Simulation summary

Sc2RhIr11Sn2B2 [#25]
functional: r²SCAN
conventional cell volume (Z = 1): 259.6 Å³

PdCrGeO6 [#102]
functional: r²SCAN
conventional cell volume: 175.9 Å³
number of atoms in the cell: 18

Li4Ga3AlGe4 [#115]
functional: r²SCAN
conventional cell volume: 211.4 Å³
number of formula units Z: 1

InAl2NP2 [#44]
functional: r²SCAN
conventional cell volume: 219.1 Å³
number of formula units Z: 2